DFT results

According to r2SCAN+rVV10, methyl cyanide (C2H3N) [P2_1/c, #14] has an energy separation ΔE to the next valence band of 0.00 eV.

At the r2SCAN level, Y8C5 [C2/m, #12] shows an E_form of -0.4 eV atom⁻¹.

According to r2SCAN, LaPd4Ag2 [I4/mmm, #139] has an ε_1 at 633 nm of 0.14 and an imaginary part of the relative permittivity at 633 nm of 17.

At the r2SCAN shifted to the HSE06 gap level, NaPaP2 [R-3m, #166] shows a calculated absorption onset energy minus bandgap of 0.11 eV, a photon energy hν at the 10 per micron onset of direct absorption of 2.09 eV, an absorption coefficient at 589 nm from direct transitions of 11 per μm and an ideal solar cell efficiency for a 0.5 μm thick absorber with direct absorption only of 20.4 %.

According to r2SCAN, phenakite-type lithium tetrafluoroberyllate (at 600 K) has a κ_ph ∥ a of 1.9 W/mK, a LTC along the b-axis of 1.9 W/mK and a κ_ph ∥ c of 2.3 W/mK.

According to r2SCAN, KCuRuF6 [C2, #5] has a density of states effective mass for electrons of 19 mₑ, an electron effective density of states (Nc) at 300 K of 2.1e+21 cm^-3, an energy difference from the first conduction band to the next with the same spin of 0.47 eV, an energy of the opposite-spin conduction band minimum above the CBM of 1.96 eV, a DOS effective mass m*_DOS (holes) of 26 mₑ and a valence band effective density of states N_v at 300 K of 3.3e+21 cm^-3.

According to r2SCAN, ScVRh4Ga2 [P4/mmm] has an imaginary part of the interband dielectric function at 0.5 eV of 47, an imaginary part of the interband dielectric function at 0.75 eV of 32, an imaginary part of the interband dielectric function at 1 eV of 28, an imaginary part of the interband dielectric function at 1.25 eV of 25, an imaginary part of the interband dielectric function at 1.5 eV of 23 and an imaginary part of the interband dielectric function at 2 eV of 21.

At the r2SCAN level, ScWB3 [Cmcm, #63] shows a single-crystal elastic constant C11 of 445 GPa, a single-crystal elastic constant C12 of 145 GPa, a single-crystal elastic constant C13 of 137 GPa, a single-crystal elastic constant C22 of 608 GPa, a single-crystal elastic constant C23 of 84.3 GPa and a single-crystal elastic constant C33 of 592 GPa.

At the HSE06 level, the ordered W0.25Mo0.75SeS (0001) surface [P3m1, #156] (outermost layer S, subsurface Mo, S and S, from the bulk band edges) shows a surface ionisation energy of 5.5 eV.

At the r2SCAN level, Bi2MgInO6 [R3, #146] shows a distance to the convex hull of 85 meV atom⁻¹, a cohesive energy of 4.20 eV atom⁻¹, a crystallographic density D_x of 8.04 g/cm3 and a formation energy per atom including spin-orbit coupling of -1.534 eV atom⁻¹.

According to r2SCAN, the Sr4Ca3 (110) surface [I4/mmm, #139] (9.7 Å film) has an electron work function of 2.7 eV.

At the r2SCAN level, CuAu-ordered copper aluminum sulfide (at 600 K) shows a 50% thermal conductivity accumulation frequency at 100 nm grain size of 69 cm^-1 and a 90% thermal conductivity accumulation frequency at 100 nm grain size of 182 cm^-1.

According to PBEsol, HgFe [P4/mmm, #123] (on the lattice of PtFe) has a net magnetization of 0.0 μB/atom.

According to r2SCAN, MnFe6Si [Cmmm, #65] has a partial DOS of Mn 3d states at E_F per eV and Mn atom of 0.24, a partial DOS of Fe 3d states at E_F per eV and Fe atom of 0.54 and a partial DOS of Si 3p states at E_F per eV and Si atom of 0.34.

According to r2SCAN+rVV10, Cd3BeTe4 [I-42m, #121] has a crystallographic density D_x of 5.73 g/cm3, a decomposition energy (negative if stable) of 15 meV atom⁻¹ and a cohesive energy of 2.72 eV atom⁻¹.

According to PBEsol, Y3Ge2Si2 [C2/m, #12] has an E_form of -0.8 eV atom⁻¹.

At the r2SCAN+rVV10 level, triclinic In4Sn3O12(001) covered by hexagonal tantalum disilicide (0001) shows a minimum atom–atom distance between film and substrate of 1.70 Å and an interface dipole potential step ΔV of -0.765 eV.

According to PET-OMat-S (machine-learned potential), Sc3TiNiPd3 [C2/c] has a volume of 17 Å^3/atom.

According to r2SCAN, W3TeO12 [P1, #1] has a volume of 13 Å^3/atom.

According to r2SCAN, Ca2PuIr2 [Immm, #71] has a volume of 23 Å^3/atom.

At the HSE06 level, the hexagonal tungsten silicide (0001) surface (outermost layer WSi2, subsurface WSi2, from the bulk band edges) shows a surface EA of 3.4 eV.

At the HSE06 level, Pt replacing Sn in SnSb2Te4 [R-3m, #166] (1 in 4) (remark: doubtful: a hybrid seldom loses a moment, so this one has probably kept a false state from its start) shows a calculated widest DOS gap near the Fermi level E_F of 0.215 eV, a calculated electronic gap between occupied and empty levels of 0.000 eV, a total spin magnetic moment of the cell of 0.001 Bohr magnetons and a largest local magnetic moment (spin contribution) of 0.000 Bohr magnetons.

According to HSE06, C6H16Cl2GeP2 [C2/c, #15] has a calculated minimum direct band gap of 4.71 eV and a bandgap calculated with spin–orbit coupling (SOC) of 4.67 eV.

According to HSE06, tellurium(VI) oxide (TeO3) [Im-3, #204] has a net magnetization of 0.0 μB/atom.

At the r2SCAN level, HgMn4PaS8 [R3m] shows an E_form of -1.1 eV atom⁻¹.

At the r2SCAN level, ordered Ba0.25Sr0.75NbO3 [P4/mmm, #123] shows a B_0 of 183 GPa.

According to r2SCAN with HSE06 band edges, diamond(100) with a hafnium disilicide overlayer (remark: this method failed its lab check) has an n-type SBH of 3.37 eV and a p-type SBH of 1.93 eV.

At the r2SCAN level, the (001) surface of AlNbTe [P4/nmm] shows an electron work function of 4.5 eV.

According to r2SCAN, MgRh2B2 [I4/mmm] has a volume of 12 Å^3/atom.

According to r2SCAN+SOC, C26H22N4O10Zn2 [P-1, #2] has a valence-band spin splitting of 0.00 meV, a valence-band spin-splitting coefficient α of 0.00 eV Å, a conduction-band spin splitting Δ_c of 0.00 meV and a conduction-band spin-splitting constant α of 0.00 eV Å.

At the r2SCAN level, Ba2SrRuO6 [I4/m, #87] shows a mean on-site force constant Φ_ii of Ba of 67 N/m, a mean on-site force constant Φ_ii of Sr of 162 N/m, a mean on-site force constant Φ_ii of Ru of 568 N/m and a mean on-site force constant Φ_ii of O of 144 N/m.

At the r2SCAN level, TaPt2Cu2 [C2/m, #12] shows an avg. Bader vol. (Ta) of 12.3 Å3, an avg. Bader vol. (Pt) of 18.1 Å3 and an avg. Bader vol. (Cu) of 11.4 Å3.